Simulation summary

* GdFe₂SiC (space group Cmcm): r²SCAN net magnetic moment per f.u. 0.00 μ_B
* TaMo₄Sb₄ (space group I4/m): r²SCAN net magnetic moment per f.u. 0.00 μ_B